{"formula": "tetragonal Pt2AgIn2", "sg": "P4/mbm, no. 127", "xc": "r2SCAN", "electrons per atom (filled shells, In 5p)": 2.2, "band centre from the Fermi level (filled shells, In 5p) [eV]": -3.85}
{"formula": "V4W", "sg": "R-3m", "case": "at 1.5 GPa", "xc": "PET-OMat-S (machine-learned potential)", "volume [Å³/atom]": 13.9}
{"formula": "orthorhombic InAsSe", "sg": "Pnma, no. 62", "case": "(001) facet, terminated by Se over In", "xc": "r2SCAN+rVV10", "cleavage energy [meV/Å²]": 24.1, "tensile surface stress averaged over directions [N/m]": 0.0}
{"formula": "monoclinic Na3NdSc2Te6", "sg": "C2/m, no. 12", "case": "substitutional Mg impurity at the Sc site, growth conditions giving the lowest defect formation energy", "xc": "r2SCAN+rVV10 with HSE06 band edges", "formation energy with Fermi level at valence band top (charge +1) [eV]": 1.27, "formation energy with Fermi level at valence band top (charge 0) [eV]": 0.64, "formation energy with Fermi level at valence band top (charge -1) [eV]": 0.67}